Computed values

| formula | symmetry | theory | long-wavelength refractive index | high-frequency dielectric constant | 589 nm refractive index | optical anisotropy Δn in the long-wavelength limit | Δn(589 nm) | V$_d$ |
|---|---|---|---|---|---|---|---|---|
| Sc$_{11}$Nb$_3$O$_{24}$ | #1 | r2SCAN shifted to the HSE06 gap | 2.12 | 4.51 | 2.17 | 0.044 | 0.049 | 32 |